Within r2SCAN meta-GGA, IrTa on top of a-Al₂O₃ (remark: a learned potential made the glass; this method failed a lab check: effective work function on HfO₂) is found to have an effective work function of 4.089 eV.